{"formula": "K2Tl2MnO6", "sg": "C2/m", "xc": "DFT (r2SCAN)", "distance to the next valence band of its spin [eV]": 0.00}
{"formula": "CuH₄P₂O₆", "sg": "No. 14", "xc": "DFT (r2SCAN)", "distance to the next valence band of its spin [eV]": 0.00}
{"formula": "Ag₃PuCl₆ (silver plutonium chloride)", "sg": "No. 148", "xc": "r2SCAN+rVV10", "distance to the next valence band of its spin [eV]": 0.13, "distance to the valence top of the other spin [eV]": 1.17}
{"formula": "C₁₃H₁₃ClCuN₂O₃", "sg": "No. 2", "xc": "r2SCAN+rVV10", "distance to the next valence band of its spin [eV]": 0.00, "distance to the valence top of the other spin [eV]": 0.12}
{"formula": "Na₂Cu₂NpTe₄ (sodium copper neptunium telluride)", "sg": "No. 2", "xc": "r2SCAN+rVV10", "distance to the next valence band of its spin [eV]": 0.13}
{"formula": "ZnRuSbO₆", "sg": "No. 102", "xc": "DFT (r2SCAN)", "distance to the next valence band of its spin [eV]": 0.01}
{"formula": "RbKFe₂I₈ (rubidium potassium iron iodide)", "sg": "No. 12", "xc": "r2SCAN+U+rVV10", "distance to the next valence band of its spin [eV]": 0.00}
{"formula": "OsClF₃", "sg": "No. 2", "xc": "r2SCAN+rVV10", "distance to the next valence band of its spin [eV]": 0.03}
{"formula": "KFeCr₂O₈ (potassium iron chromium oxide)", "sg": "No. 147", "xc": "r2SCAN+U", "distance to the next valence band of its spin [eV]": 0.01}
{"formula": "Ba₃NdRu₂O₉ (barium neodymium ruthenium oxide)", "sg": "No. 176", "xc": "DFT (r2SCAN)", "distance to the next valence band of its spin [eV]": 0.00}
{"formula": "Cs₃PuO₄(OH)₂·H₂O", "sg": "No. 14", "xc": "DFT (r2SCAN)", "distance to the next valence band of its spin [eV]": 0.00, "distance to the valence top of the other spin [eV]": 0.03}
{"formula": "SrCr2O4", "sg": "Pnma", "xc": "r2SCAN+U", "distance to the next valence band of its spin [eV]": 0.00}